[DFT-r2SCAN] YTaON₂ (No. 62): cohesive energy with spin-orbit coupling = 7.00 eV/atom